r2SCAN predicts that La₂GaAl₂Si (space group P6̄m2, no. 187) has a convex hull distance ΔE_hull of 0.0 meV per atom, an E_coh of 4.48 eV per atom, an electronic density of states at the Fermi level N(EF) of 0.41 per eV per atom, a bare Sommerfeld coefficient of 5.82 mJ/(mol K²) and a density of 4.98 g/cm³.
r2SCAN gives Ti5CrRu4 (space group P4/mmm) a convex hull distance ΔE_hull of 18 meV per atom, an E_coh of 5.87 eV per atom, an electronic density of states at the Fermi level N(EF) of 0.44 per eV per atom, a bare Sommerfeld coefficient of 10.3 mJ/(mol K²) and a density of 8.01 g/cm³.
r2SCAN predicts that Fe₂NiInN (space group P4/mmm, no. 123) has a convex hull distance ΔE_hull of 88 meV per atom, an E_coh of 4.30 eV per atom, an electronic density of states at the Fermi level N(EF) of 0.21 per eV per atom, a bare Sommerfeld coefficient of 2.50 mJ/(mol K²) and a density of 8.42 g/cm³.
r2SCAN gives Sc₅AgAu₄ (space group P4/mmm, no. 123) a convex hull distance ΔE_hull of 11 meV per atom, an E_coh of 4.41 eV per atom, an electronic density of states at the Fermi level N(EF) of 0.61 per eV per atom, a bare Sommerfeld coefficient of 14.3 mJ/(mol K²), a density of 9.55 g/cm³ and a formation energy E_f calculated with spin–orbit coupling (SOC) of -0.769 eV per atom.